According to r2SCAN, static, by perturbation theory, Cd2SiS4 (space group I-42m, No. 121) has a largest static d for like polarisations of 13.25 pm/V and a powder-averaged static d of 9.70 pm/V.